Simulation summary

At the r²SCAN level, cubic Ca4Rh7Sb6 (Im-3m, cubic) shows a volume of the conventional unit cell of 668.8 Å³ and a number of atoms in the cell of 34. At the GGA-PBEsol level, monoclinic Zr6C2N3O (C2/m, monoclinic) shows a volume of the conventional unit cell (Z = 2) of 291.3 Å³ and a volume per atom of 12.14 Å³. At the r²SCAN level, orthorhombic Sc4PBi3 (Cmmm, orthorhombic) shows a volume of the conventional unit cell of 399.2 Å³ and a number of formula units Z of 2. According to r²SCAN, orthorhombic Mn5Rh (Cmmm, orthorhombic) has a volume of the conventional unit cell (Z = 2) of 169.8 Å³. At the PET-OMAD-S (machine-learned potential) level, Cu2CdGeS2Se2 (C2) shows a volume of the conventional unit cell of 334.2 Å³ and a number of atoms in the cell of 16. At the GGA-PBEsol level, YFe2Ge2 (I4/mmm) shows a volume of the conventional unit cell of 155.7 Å³, a number of formula units Z of 2 and a volume per atom of 15.57 Å³. At the vdW-DF2 level, cubic barium fluoride (Fm-3m, cubic) shows a volume of the conventional unit cell (Z = 4) of 252.8 Å³. According to r²SCAN, KMg4(PO4)3 (P-1) has a volume of the conventional unit cell (Z = 2) of 476.8 Å³. At the GGA-PBEsol level, orthorhombic W2S3Se (Imm2, orthorhombic) shows a volume of the conventional unit cell (24 atoms) of 440.0 Å³ and a volume per atom of 18.33 Å³. At the r²SCAN+rVV10 level, beta-Li2ZrCl6 (C2/m) shows a volume of the conventional unit cell of 404.5 Å³, a number of formula units Z of 2 and a volume per atom of 22.47 Å³. According to r²SCAN, monoclinic TlVPS5 (C2/m, monoclinic) has a volume of the conventional unit cell of 786.9 Å³ and a number of formula units Z of 4. At the MACE-MPA-0 (machine-learned potential) level, orthorhombic Mn2Ni10AlGa3 (Amm2, orthorhombic) shows a volume of the conventional unit cell (32 atoms) of 381.2 Å³. According to GGA-PBEsol, LaIr2 (Fd-3m) has a volume of the conventional unit cell (24 atoms) of 446.0 Å³. At the r²SCAN level, monoclinic V3W2 (C2/m, monoclinic) shows a volume of the conventional unit cell (20 atoms) of 285.7 Å³. At the r²SCAN+rVV10 level, rhombohedral MnCr4Te8 (R-3m, rhombohedral) shows a volume of the conventional unit cell (hexagonal axes, 39 atoms) of 1019 Å³. At the rSCAN level, orthorhombic TiMoSi2 (Pmn21, orthorhombic) shows a volume of the conventional unit cell of 115.4 Å³, a number of atoms in the cell of 8 and a volume per atom of 14.43 Å³.